HSE06 predicts that (Se<sub>5</sub>S<sub>3</sub>)(Br<sub>2</sub>)<sub>2</sub> [#8] has a theoretical band gap E<sub>g</sub> of 2.56 eV.
r2SCAN+U predicts that Co2O3 [R-3] has a largest atomic magnetic moment of 2.93 Bohr magnetons and a μ_0M_s of 1.01 T.